* SnMnLi2Cl6 (space group No. 146): r2SCAN + spin-orbit coupling MAE density 0.0036 MJ/m³, magnetic anisotropy energy (MAE) 0.0051 meV per magnetic atom
* ZnFeO5As (space group No. 19): r2SCAN+U As 4p orbital occupancy per atom 1.2, mean energy of the filled arsenic 4p states measured from the valence band edge -5.44 eV, O 2p orbital occupancy per atom 5.1, mean energy of the filled oxygen 2p states measured from the valence band edge -3.08 eV
* GaIrSr3 (space group No. 59): r²SCAN modulus of rigidity 11.3 GPa, Young's modulus E 29.6 GPa, Poisson ratio 0.30, volumetric mass density 5.51 g/cm³, bulk modulus −V(∂P/∂V) 21.2 GPa, universal anisotropic index 9.5
* Li2InAlS4 (space group I-4): r2SCAN+D3(BJ) formation energy -1.4 eV/atom